Calculated properties

melt-quenched amorphous Si0.449C0.551:H (31 at.% H, 2.325 g/cm3) by r2SCAN+rVV10 (remark: a learned potential made the glass) -> electronic dielectric constant 5.65, static dielectric constant 8.41
melt-quenched amorphous Hf17.8Al13.9Si3.9O64.3 by r2SCAN+rVV10 (remark: a learned potential made the glass) -> electronic dielectric constant 3.55, static dielectric constant 14.3
amorphous Sn80Al20 oxide by r2SCAN+rVV10 (remark: a learned potential made the glass) -> electronic dielectric constant 4.04, static dielectric constant 14.6
melt-quenched amorphous germanium-antimony-tellurium-selenium (32 at.% Ge, 16 at.% Sb, 21 at.% Te and 31 at.% Se) by r2SCAN+rVV10 (remark: a learned potential made the glass) -> electronic dielectric constant 15.2, static dielectric constant 33.8
melt-quenched amorphous Ta19Hf11.2O69.8 by r2SCAN+rVV10 (remark: a learned potential made the glass) -> electronic dielectric constant 4.34, static dielectric constant 20.1
melt-quenched amorphous Si23.8Zr7.6P1.7O66.9 by r2SCAN+rVV10 (remark: a learned potential made the glass) -> electronic dielectric constant 2.55, static dielectric constant 6.09
melt-quenched amorphous Si3.4Al2.4Te28O66.3 by r2SCAN+rVV10 (remark: a learned potential made the glass) -> electronic dielectric constant 4.24, static dielectric constant 21.1
amorphous As13Se58S29 by r2SCAN+rVV10 (remark: a learned potential made the glass) -> electronic dielectric constant 6.54, static dielectric constant 8.68
melt-quenched amorphous germanium-tellurium-selenium (25 at.% Ge, 12 at.% Te and 63 at.% Se) by r2SCAN+rVV10 (remark: a learned potential made the glass) -> electronic dielectric constant 6.74, static dielectric constant 9.77
melt-quenched amorphous La16.6Si12.6Ti6.9O63.9 by r2SCAN+rVV10 (remark: a learned potential made the glass) -> electronic dielectric constant 3.66, static dielectric constant 16.4
melt-quenched amorphous germanium-selenium (29 at.% Ge and 71 at.% Se) by r2SCAN+rVV10 (remark: a learned potential made the glass) -> electronic dielectric constant 6.00, static dielectric constant 7.86
melt-quenched amorphous Si41.8O7.6N50.7 by r2SCAN+rVV10 (remark: a learned potential made the glass) -> electronic dielectric constant 3.94, static dielectric constant 8.13